Within HSE06+SOC, electrons in Ba6Mg7F26 (space group Immm) is found to have a Seebeck coefficient at 600 K and a carrier concentration of 1e+18 cm⁻³ of -495 uV/K, a Seebeck coefficient at 600 K and a carrier concentration of 1e+19 cm⁻³ of -300 uV/K and a Seebeck coefficient at 600 K and a carrier concentration of 1e+20 cm⁻³ of -126 uV/K.
Sc3Cu2Ga2 (space group Immm) was studied in r2SCAN meta-GGA, where its elastic modulus c44 equals 62.6 GPa, its elastic modulus c55 equals 32.4 GPa and its elastic modulus c66 equals 75.4 GPa.
The neutral In vacancy (V_{In}) in KInH (space group R-3m) (24-atom simulation cell) was studied in r2SCAN meta-GGA (remark: doubtful: the moment doesn't fit the electron count, so bands are partly filled on this k-mesh), where its net magnetic moment of the simulation cell (spin only) equals 0.778 Bohr magnetons and its largest on-site spin moment equals 0.056 Bohr magnetons.
Within GFN1-xTB (tight binding), Zr5S8 (space group R-3m) (remark: doubtful: it relaxed to a cell whose proportions differ from the given one's by over 8%; without LO-TO splitting) is found to have a maximum zone-center phonon frequency (no LO-TO splitting) of 284 1/cm.
Within r2SCAN meta-GGA, Rh2Zn5Ga (space group Pbam) is found to have a lightness (L*) of 73, a CIELAB a* of 7, a b* coordinate in CIELAB colour space of 5 and a chroma (C*_ab) of 9.
HfVZn4 (space group F-43m) was studied in r2SCAN+SOC, where its m_L(Hf) with spins along the a direction equals 0.004 Bohr magnetons and its m_L(V) with spins along the a direction equals -0.068 Bohr magnetons.
BiCu2O2(AsO4) (space group Pnma) was studied in HSE06 hybrid DFT, where its ion-clamped dielectric constant equals 4.38, its index of refraction (n) equals 2.09, its double refraction equals 0.116, its reflectance in the transparent region below the gap equals 0.125 and its electronic polarisability equals 15.7 Å³ per formula unit.
FeNbTe2 (space group P3m1) (double counting: fixed, bands: r2scan, kelvin: 600) was studied in r2SCAN+DMFT at 600 K with a fixed double counting, where its magnetic-ion PDOS normalized to the total DOS at the poorer DMFT gap edge (0 when the gap is absent or determined by a wide band) equals 0.00 %.
a Cr(110) coating on LiYF4(112) (scheelite type) was studied in r2SCAN+rVV10 with HSE06 band edges, where its Schottky barrier height for electrons equals 3.65 eV.
Within r2SCAN+U, MnGeO4 (space group Cmmm) (at 300 K) is found to have a cubic anharmonicity of the forces at classical thermal amplitudes as a percentage of the harmonic term of 12, a four-phonon scattering as a percentage of all scattering of heat-carrying phonons of 4 and a percent of lattice heat conduction due to interband phonon tunneling of 1.
Within r2SCAN+rVV10, Cs6SrI8 (space group R-3) is found to have a number of electrons in occupied 5p states per Cs atom of 6.0, a cesium 5p band centre (filled states only, valence band top at zero) of -7.14 eV, a number of electrons in occupied 5p states per I atom of 5.8 and an iodine 5p band centre (filled states only, valence band top at zero) of -0.69 eV.
a (001)-oriented YZr3Ir2 surface (space group Pmc21) (top layer half a layer of Zr, then Zr and Ir) was studied in r2SCAN meta-GGA, where its work function φ equals 3.16 eV.
C10H15NO2S (space group P21) was studied in r2SCAN+rVV10, where its formation energy equals -0.19 eV/atom.
HfSeTe (space group P3m1) was studied in DFT-LDA, where its DOS within ~0.4 eV of E_F equals 0.214 states/eV per atom.
Within HSE06+SOC, BeGeSb2 (space group I-42d) is found to have an a-axis Seebeck coefficient α_a (undoped, T = 300 K) of -7 uV/K, an a-axis Seebeck coefficient α_a (undoped, T = 600 K) of -1 uV/K, an a-axis Seebeck coefficient α_a (undoped, T = 900 K) of 1 uV/K, a S_c (undoped, 300 K) of 248 uV/K, a S_c (undoped, 600 K) of 173 uV/K and a S_c (undoped, 900 K) of 137 uV/K.
Within r2SCAN meta-GGA, a (210)-oriented Ir2Si surface (space group Pnma) is found to have a surface formation energy of 2.15 J/m².